Simulation summary

Formula, Space group, Theory, Result
As2Pd7Sc, I4/mmm, r²SCAN, EFG tensor eigenvalue Vzz for Sc -0.21 ×10²¹ V/m²; EFG asymmetry (Sc) 0.00; Sc quadrupolar coupling magnitude 1.12 MHz; highest pure quadrupole resonance frequency of scandium 0.239 MHz; EFG tensor eigenvalue Vzz for As 0.61 ×10²¹ V/m²; EFG asymmetry (As) 0.00
Au2GaMgSr, I-4m2, r²SCAN, EFG tensor eigenvalue Vzz for Sr 4.54 ×10²¹ V/m²; EFG asymmetry (Sr) 0.00; Sr quadrupolar coupling magnitude 33.5 MHz; highest pure quadrupole resonance frequency of strontium 5.58 MHz; EFG tensor eigenvalue Vzz for Mg 0.07 ×10²¹ V/m²; EFG asymmetry (Mg) 0.00
Cu2SSe2Sn, Cmc21, r²SCAN, EFG tensor eigenvalue Vzz for Se 30.2 ×10²¹ V/m²; EFG asymmetry (Se) 0.05; EFG tensor eigenvalue Vzz for S -9.88 ×10²¹ V/m²; EFG asymmetry (S) 0.72; S quadrupolar coupling magnitude 16.6 MHz; highest pure quadrupole resonance frequency of sulfur 8.98 MHz
CsCrP2Se3S4, C2, r²SCAN+rVV10, EFG tensor eigenvalue Vzz for Cs 5.35 ×10²¹ V/m²; EFG asymmetry (Cs) 0.69; Cs quadrupolar coupling magnitude 0.444 MHz; highest pure quadrupole resonance frequency of cesium 0.090 MHz; EFG tensor eigenvalue Vzz for Cr 0.126 ×10²¹ V/m²; EFG asymmetry (Cr) 0.33
AgAu3Cu4, I4/mmm, r²SCAN, EFG tensor eigenvalue Vzz for Cu 0.77 ×10²¹ V/m²; EFG asymmetry (Cu) 0.81; Cu quadrupolar coupling magnitude 4.09 MHz; highest pure quadrupole resonance frequency of copper 2.26 MHz; EFG tensor eigenvalue Vzz for Ag 3.59 ×10²¹ V/m²; EFG asymmetry (Ag) 0.00
CsHgF5, Imma, r²SCAN, EFG tensor eigenvalue Vzz for Cs 3.62 ×10²¹ V/m²; EFG asymmetry (Cs) 0.82; Cs quadrupolar coupling magnitude 0.301 MHz; highest pure quadrupole resonance frequency of cesium 0.060 MHz
C2H14CuF8N2O4V2, P-1, r²SCAN+U+rVV10, EFG tensor eigenvalue Vzz for C 3.71 ×10²¹ V/m²; EFG asymmetry (C) 0.37
Ba2Cu3GaSn4, P-4m2, r²SCAN, EFG tensor eigenvalue Vzz for Ba -4.36 ×10²¹ V/m²; EFG asymmetry (Ba) 1; Ba quadrupolar coupling magnitude 24.9 MHz; highest pure quadrupole resonance frequency of barium 14.4 MHz; EFG tensor eigenvalue Vzz for Ga -4.21 ×10²¹ V/m²; EFG asymmetry (Ga) 0.00
Cl5Cs2Tl3, C2/m, r²SCAN+rVV10, EFG tensor eigenvalue Vzz for Cs -1.00 ×10²¹ V/m²; EFG asymmetry (Cs) 0.97; Cs quadrupolar coupling magnitude 0.083 MHz; highest pure quadrupole resonance frequency of cesium 0.016 MHz
CuP2Pa, I4/mmm, r²SCAN, EFG tensor eigenvalue Vzz for Cu -0.86 ×10²¹ V/m²; EFG asymmetry (Cu) 0.00; Cu quadrupolar coupling magnitude 4.55 MHz; highest pure quadrupole resonance frequency of copper 2.28 MHz
Ga2MnRh, P4/mmm, r²SCAN, EFG tensor eigenvalue Vzz for Ga -4.31 ×10²¹ V/m²; EFG asymmetry (Ga) 0.11; Ga quadrupolar coupling magnitude 17.8 MHz; highest pure quadrupole resonance frequency of gallium 8.92 MHz
YMoB4, Pbam, r²SCAN, EFG tensor eigenvalue Vzz for Y -4.03 ×10²¹ V/m²; EFG asymmetry (Y) 0.53; EFG tensor eigenvalue Vzz for Mo -2.86 ×10²¹ V/m²; EFG asymmetry (Mo) 0.39; Mo quadrupolar coupling magnitude 1.52 MHz; highest pure quadrupole resonance frequency of molybdenum 0.444 MHz
MnPTa, P-62m, r²SCAN, EFG tensor eigenvalue Vzz for Ta -11.5 ×10²¹ V/m²; EFG asymmetry (Ta) 0.98; Ta quadrupolar coupling magnitude 880 MHz; highest pure quadrupole resonance frequency of tantalum 169 MHz; EFG tensor eigenvalue Vzz for Mn 1.10 ×10²¹ V/m²; EFG asymmetry (Mn) 0.72
AuGaNbTi, Pmmm, r²SCAN, EFG tensor eigenvalue Vzz for Ti 3.99 ×10²¹ V/m²; EFG asymmetry (Ti) 0.54; Ti quadrupolar coupling magnitude 23.8 MHz; highest pure quadrupole resonance frequency of titanium 4.95 MHz; EFG tensor eigenvalue Vzz for Nb 4.74 ×10²¹ V/m²; EFG asymmetry (Nb) 0.51
Rb3YNp2Te6, C2/m, r²SCAN+rVV10, EFG tensor eigenvalue Vzz for Y -0.30 ×10²¹ V/m²; EFG asymmetry (Y) 0.46
Hf3Pd2Zn3, P-62m, r²SCAN, EFG tensor eigenvalue Vzz for Hf 20.3 ×10²¹ V/m²; EFG asymmetry (Hf) 0.40; Hf quadrupolar coupling magnitude 1658 MHz; highest pure quadrupole resonance frequency of hafnium 350 MHz; EFG tensor eigenvalue Vzz for Pd 7.85 ×10²¹ V/m²; EFG asymmetry (Pd) 0.00
LiPa2Rb3S6, C2/m, r²SCAN+rVV10, EFG tensor eigenvalue Vzz for Li 0.036 ×10²¹ V/m²; EFG asymmetry (Li) 0.41; Li quadrupolar coupling magnitude 0.035 MHz; highest pure quadrupole resonance frequency of lithium 0.018 MHz
F12FeH3K4Na2, P2, r²SCAN+U, EFG tensor eigenvalue Vzz for Fe 0.38 ×10²¹ V/m²; EFG asymmetry (Fe) 0.12
HfInTiZr, P4/nmm, r²SCAN, EFG tensor eigenvalue Vzz for In 5.06 ×10²¹ V/m²; EFG asymmetry (In) 0.02; In quadrupolar coupling magnitude 94.5 MHz; highest pure quadrupole resonance frequency of indium 15.8 MHz
LiSrScCl6, P-31c, r²SCAN+rVV10, EFG tensor eigenvalue Vzz for Cl 5.27 ×10²¹ V/m²; EFG asymmetry (Cl) 0.70; Cl quadrupolar coupling magnitude 10.4 MHz; highest pure quadrupole resonance frequency of chlorine 5.61 MHz
BaCa2Zn, I4/mmm, r²SCAN, EFG tensor eigenvalue Vzz for Ba 0.68 ×10²¹ V/m²; EFG asymmetry (Ba) 0.00; Ba quadrupolar coupling magnitude 3.88 MHz; highest pure quadrupole resonance frequency of barium 1.94 MHz; EFG tensor eigenvalue Vzz for Zn 0.53 ×10²¹ V/m²; EFG asymmetry (Zn) 0.00
MoTa6W3, P21/m, r²SCAN, EFG tensor eigenvalue Vzz for Mo 0.69 ×10²¹ V/m²; EFG asymmetry (Mo) 0.71; Mo quadrupolar coupling magnitude 0.370 MHz; highest pure quadrupole resonance frequency of molybdenum 0.103 MHz
MgO6PtPu, P-31c, r²SCAN, EFG tensor eigenvalue Vzz for Mg 0.008 ×10²¹ V/m²; EFG asymmetry (Mg) 0.00; Mg quadrupolar coupling magnitude 0.039 MHz; highest pure quadrupole resonance frequency of magnesium 0.012 MHz; EFG tensor eigenvalue Vzz for O 10.6 ×10²¹ V/m²; EFG asymmetry (O) 0.72
SrY2Ag2Al7, R-3m, r²SCAN, EFG tensor eigenvalue Vzz for Sr 3.35 ×10²¹ V/m²; EFG asymmetry (Sr) 0.00; Sr quadrupolar coupling magnitude 24.7 MHz; highest pure quadrupole resonance frequency of strontium 4.12 MHz; EFG tensor eigenvalue Vzz for Y 2.44 ×10²¹ V/m²; EFG asymmetry (Y) 0.00
Bi3In4, R-3, r²SCAN+rVV10, EFG tensor eigenvalue Vzz for Bi -16.4 ×10²¹ V/m²; EFG asymmetry (Bi) 0.24; Bi quadrupolar coupling magnitude 167 MHz; highest pure quadrupole resonance frequency of bismuth 27.8 MHz
Ga3Hf2Mn, P63/mmc, r²SCAN, EFG tensor eigenvalue Vzz for Hf 2.40 ×10²¹ V/m²; EFG asymmetry (Hf) 0.46; Hf quadrupolar coupling magnitude 195 MHz; highest pure quadrupole resonance frequency of hafnium 41.0 MHz; EFG tensor eigenvalue Vzz for Mn 0.89 ×10²¹ V/m²; EFG asymmetry (Mn) 0.74
Au4LaMgZn2, R-3m, r²SCAN, EFG tensor eigenvalue Vzz for La -2.89 ×10²¹ V/m²; EFG asymmetry (La) 0.00; La quadrupolar coupling magnitude 14.4 MHz; highest pure quadrupole resonance frequency of lanthanum 3.09 MHz; EFG tensor eigenvalue Vzz for Mg 0.35 ×10²¹ V/m²; EFG asymmetry (Mg) 0.00
Fr3Ca2H7, I4/mmm, r²SCAN, EFG tensor eigenvalue Vzz for Ca -0.62 ×10²¹ V/m²; EFG asymmetry (Ca) 0.00; Ca quadrupolar coupling magnitude 0.613 MHz; highest pure quadrupole resonance frequency of calcium 0.131 MHz
Nb2PTe2, R-3m, r²SCAN+rVV10, EFG tensor eigenvalue Vzz for Nb -2.05 ×10²¹ V/m²; EFG asymmetry (Nb) 0.00; Nb quadrupolar coupling magnitude 15.8 MHz; highest pure quadrupole resonance frequency of niobium 2.64 MHz; EFG tensor eigenvalue Vzz for P 0.95 ×10²¹ V/m²; EFG asymmetry (P) 0.00
CGaMoV, P63mc, r²SCAN, EFG tensor eigenvalue Vzz for V 0.91 ×10²¹ V/m²; EFG asymmetry (V) 0.00; V quadrupolar coupling magnitude 1.14 MHz; highest pure quadrupole resonance frequency of vanadium 0.244 MHz; EFG tensor eigenvalue Vzz for Mo 1.58 ×10²¹ V/m²; EFG asymmetry (Mo) 0.00
HLaSe, P63/mmc, r²SCAN, EFG tensor eigenvalue Vzz for La 8.09 ×10²¹ V/m²; EFG asymmetry (La) 0.00; La quadrupolar coupling magnitude 40.3 MHz; highest pure quadrupole resonance frequency of lanthanum 8.64 MHz; EFG tensor eigenvalue Vzz for H -0.37 ×10²¹ V/m²; EFG asymmetry (H) 0.00
Ca2Pd4GeP3, P-4m2, r²SCAN, EFG tensor eigenvalue Vzz for Ca 0.85 ×10²¹ V/m²; EFG asymmetry (Ca) 0.76; Ca quadrupolar coupling magnitude 0.837 MHz; highest pure quadrupole resonance frequency of calcium 0.168 MHz; EFG tensor eigenvalue Vzz for Ge -12.5 ×10²¹ V/m²; EFG asymmetry (Ge) 0.00